epsilon-NTi2 by DFT-r2SCAN → ρ 4.95 g/cm³, energy above the lowest-energy combination of other phases -70 meV atom⁻¹, cohesive energy (E_coh) 6.18 eV per atom, density of states at the Fermi level 0.45 per eV per atom; vs observed: density 4.913 g/cm³ (X-ray density)